| Compound | Space group | Method | Remark | Result |
|---|---|---|---|---|
| Pd4Pt4SiGe3 | I4mm | PBEsol+DMFT | - | Sommerfeld coefficient γ 3.82 mJ/(mol K²) |
| RbCO2N5 | Cc | DFT (r2SCAN) | - | CV,m at 50 K 51.3 J/(mol K); CV,m at 100 K 78.3 J/(mol K); CV,m at 200 K 103.5 J/(mol K); CV,m at 298 K 126.0 J/(mol K); CV,m at 600 K 176.4 J/(mol K); CV,m at 1000 K 202.5 J/(mol K) |
| amorphous silicon-hydrogen (81 at.% Si and 19 at.% H, 2.246 g/cm3) | - | r2SCAN+rVV10 | a learned potential made the glass | vibrational entropy at 300 K 2.16 k_B per atom; ZPE 87.2 meV/atom |
| HfTi4Mn5 | P4/mmm | DFT (r2SCAN) | - | energy above hull (E_hull) 34 meV/atom; cohesive energy 4.22 eV/atom; electronic DOS g(EF) 0.95 per eV per atom; band value of the electronic specific heat coefficient 22.3 mJ/(mol K²); theoretical density 7.13 g/cm3; heat of formation with spin-orbit effects included -0.100 eV/atom |